Calculated properties

formula  symmetry  system  theory  remark  result
YAg3Sb2  P-3m1  -  PBEsol+SOC  -  electronic density of states near the Fermi level (within about 0.2 eV) 0.119 states/eV per atom
Co2GaGe  Fm-3m  -  GGA-PBEsol  -  electronic density of states near the Fermi level (within about 0.2 eV) 0.403 states/eV per atom; average Fermi velocity 4.644 10⁵ m/s; spin polarization P close to the Fermi level 29.31 %; maximum atom-resolved spin moment 0.641 Bohr magnetons
IrRh2  Immm  -  HSE12s  -  electronic density of states near the Fermi level (within about 0.2 eV) 0.765 states/eV per atom; average Fermi velocity 6.029 10⁵ m/s
BaAsF(001)  Cmcm  t_film = 8.7 Å  r2SCAN+SOC  doubtful  electronic density of states near the Fermi level (within about 0.2 eV) 0.277 states/eV per atom
Mg2ZrRh(100)  I4/mmm  t_film = 8.6 Å  HSE  -  electronic density of states near the Fermi level (within about 0.2 eV) 0.628 states/eV per atom
Pt2IrAg  Pmmm  -  rev-vdW-DF2  -  electronic density of states near the Fermi level (within about 0.2 eV) 1.316 states/eV per atom; average Fermi velocity 2.568 10⁵ m/s
Ga2AlP2As  P-3m1  keeping the In2AlP2As lattice  GGA-PBEsol  -  electronic density of states near the Fermi level (within about 0.2 eV) 0.498 states/eV per atom
AgRh2Si  P4/mmm  -  GGA-PBEsol  -  electronic density of states near the Fermi level (within about 0.2 eV) 0.459 states/eV per atom; average Fermi velocity 5.236 10⁵ m/s; shear modulus (VRH average) 78.15 GPa; VRH-averaged elastic modulus E 207.4 GPa; single-crystal elastic constant C11 346.8 GPa; single-crystal elastic constant C12 132.3 GPa